We ran DFT-HSE06 on MnZnF₄ (No. 30) (remark: not the ground state) and found that its calculated band gap is 3.8 eV.
We ran r2SCAN shifted to the HSE06 gap on Ca3Zr2O7 (Cmcm) and found that its onset of direct absorption at 1 per μm is 5.47 eV, its calculated onset above band gap is 0.43 eV, its onset of direct absorption at 10 per μm is 6.12 eV, its direct absorption at 589 nm is 0.00 per μm and its efficiency of an ideal solar cell 0.5 μm thick by direct absorption is 0.0 %.